Computed values

Calculations on Mg2CaSe3 (Immm, no. 71) with MACE-MPA-0 (machine-learned potential) yield a lowest Γ-point phonon frequency excluding acoustic modes (imaginary reported as negative) of 75.42 cm^-1.